Computed values

r2SCAN meta-GGA gives hP16-WB<sub>3</sub> (P6<sub>3</sub>/mmc, No. 194) an avg. Bader charge (W) of 1.35 e and an avg. Bader charge (B) of -0.45 e. r²SCAN+rVV10 predicts that BaCu<sub>2</sub>Sb<sub>2</sub>Se<sub>6</sub> (P-1, No. 2) has an avg. Bader charge (Ba) of 1.49 e, an avg. Bader charge (Cu) of 0.37 e, an avg. Bader charge (Sb) of 0.98 e and an avg. Bader charge (Se) of -0.70 e. r²SCAN+rVV10 predicts that LaAgTeS (R-3m, No. 166) has an avg. Bader charge (Ag) of 0.19 e, an avg. Bader charge (La) of 1.86 e, an avg. Bader charge (Te) of -0.80 e and an avg. Bader charge (S) of -1.25 e. r²SCAN+rVV10 predicts that Na5USe5 (C2/m) has an avg. Bader charge (Na) of 0.85 e, an avg. Bader charge (U) of 2.04 e and an avg. Bader charge (Se) of -1.26 e. r2SCAN meta-GGA gives La<sub>2</sub>NiRh<sub>3</sub> (R-3m, No. 166) an avg. Bader charge (La) of 1.31 e, an avg. Bader charge (Ni) of -0.28 e and an avg. Bader charge (Rh) of -0.78 e. r²SCAN+U+rVV10 predicts that Cs3Fe2I8 (C2/m) has an avg. Bader charge (Cs) of 0.85 e, an avg. Bader charge (Fe) of 1.08 e and an avg. Bader charge (I) of -0.59 e. r2SCAN meta-GGA predicts that Sr<sub>3</sub>CuAu (C2/m, No. 12) has an avg. Bader charge (Sr) of 1.06 e, an avg. Bader charge (Cu) of -1.25 e and an avg. Bader charge (Au) of -1.92 e. r2SCAN meta-GGA predicts that Pd<sub>2</sub>In (C2/m, No. 12) has an avg. Bader charge (Pd) of -0.37 e and an avg. Bader charge (In) of 0.75 e. r2SCAN meta-GGA gives La<sub>6</sub>C<sub>2</sub>NS<sub>3</sub> (C2/m, No. 12) an avg. Bader charge (La) of 1.70 e, an avg. Bader charge (C) of -2.06 e, an avg. Bader charge (N) of -1.85 e and an avg. Bader charge (S) of -1.41 e. r2SCAN meta-GGA predicts that Hf<sub>2</sub>In (P6<sub>3</sub>/mmc, No. 194) has an avg. Bader charge (Hf) of 0.66 e and an avg. Bader charge (In) of -1.32 e. r2SCAN meta-GGA gives Y<sub>3</sub>RhIr<sub>2</sub>ZnSn<sub>2</sub> (Amm2, No. 38) an avg. Bader charge (Y) of 1.71 e, an avg. Bader charge (Rh) of -1.27 e, an avg. Bader charge (Ir) of -1.89 e, an avg. Bader charge (Zn) of -0.10 e and an avg. Bader charge (Sn) of 0.01 e. r2SCAN meta-GGA predicts that TiZnAl (Imma, No. 74) has an avg. Bader charge (Ti) of 1.03 e, an avg. Bader charge (Zn) of -1.33 e and an avg. Bader charge (Al) of 0.29 e.